CaZn2P2 (P-3m1); r2SCAN+rVV10; conventional cell volume: 93.90 Å³; number of atoms in the cell: 5
Sc4C (Cmce); SevenNet-0 (machine-learned potential); volume of the conventional unit cell: 412.8 Å³; number of formula units Z: 4